Mo6Ba4O19 (I23) by PBEsol, quasi-harmonic to first order -> mean linear thermal expansion at 300 K by PBEsol 5.2 10⁻⁶/K, mean linear thermal expansion from 300 to 1000 K by PBEsol 6.2 10⁻⁶/K, mean Grüneisen parameter at 300 K by PBEsol 0.79, thermal pressure coefficient at 300 K by PBEsol 1.76 MPa/K